[r2SCAN+rVV10] F-43m CdSe(100) on a F-43m CuI(100) substrate, coincidence cell 2 (remark: not checked against measurements): Ev(CdSe) - Ev(CuI) = -1.59 eV, Ec(CdSe) - Ec(CuI) = -2.20 eV
[HISS] Ta4Pt5Zn(101) slab (P4/mmm), t_film = 11.1 Å: WF = 4.4 eV
[r2SCAN with HSE06 band edges] ekanite (Ca2ThSi8O20), interstitial H, in the growth environment that most promotes this defect: formation energy (EF = Eg/2) = 1.21 eV
[DD-RSH-CAM] C12H12Br2CdN2O2 (P-1), C vacancy, Wyckoff 2i, at 0.41 0.83 0.52 in direct coordinates (remark: further charges may be stable): (+/0) thermodynamic transition level above the valence band edge = 0.75 eV, (+/0) thermodynamic transition level below the conduction band edge = 3.97 eV
[r2SCAN shifted to the HSE06 gap] SrLa2GeN4 (Cmcm): calculated optical absorption onset relative to Eg = 0.64 eV, absorption threshold for vertical transitions at α = 10 μm⁻¹ = 2.80 eV, direct optical absorption coefficient α at λ = 589 nm = 0.23 per μm, ideal solar conversion efficiency of a 0.5 micron thick PV cell without phonon-assisted absorption = 12.9 %
[HSE06] Rb4OICl (Cmcm): calculated electronic band gap = 1.9 eV
[r2SCAN] Cr0.75Ta0.25B2 (P6/mmm), random alloy: mean absolute spin magnetic moment within Cr atomic spheres = 2.03 μB
[r2SCAN] AgInAl2O4 (P-6m2): mass density = 6.223 g/cm^3, mean nearest-neighbour distance = 1.988 Å, cell parameter a = 2.889 Å, unit cell dimension c = 12.58 Å, mean In-site bond distance (CN = 2) = 2.265 Å
[r2SCAN+SOC] Ni4CuAu (P-3m1), 1 + 1 superlattice: electronic DOS in a window of about ±0.4 eV centered on the Fermi energy = 0.901 states/eV per atom, maximum atom-resolved spin moment = 0.754 μB, maximum on-site orbital magnetic moment (absolute value) = 0.053 μB
[r2SCAN with HSE06 band edges] DyNbO4 (I41/a), Cl on O's site: zero-phonon line (ZPL) for hole capture at q = 0 = 3.87 eV, relaxation energy for hole capture in charge state 0 = 0.86 eV, average vibrational quantum for hole capture by a center of charge 0 = 76 meV, Huang–Rhys factor S (lower bound, hole capture, q = 0) = 11.3, ΔEb (classical, nonradiative hole capture, q = 0) = 2.65 eV, PL peak position for radiative hole capture by the 0 charge state = 3.01 eV
[r2SCAN+rVV10] PtAgSb6 (C2/m): mean Bader charge on platinum atoms = -0.86 e, mean Bader charge on silver atoms = -0.13 e, mean Bader charge on antimony atoms = 0.16 e
[r2SCAN] La2Co2Ge2C (C2/m): net magnetic moment μ = 0.0 Bohr magnetons per atom